| Crystal | Symmetry | Case | Theory | Result |
|---|---|---|---|---|
| orthorhombic BaMo2O11Se2 | Cmc2_1, No. 36 | - | r²SCAN | calculated Eg of the non-polar reference phase 2.63 eV |
| monoclinic ZrAc2Cs2Se6 | C2/m, No. 12 | niobium on the zirconium site (Nb_Zr), in the growth limit that most favours this defect | r²SCAN+rVV10 with HSE06 band edges | energy of defect formation with the Fermi level at the gap centre 1.13 eV |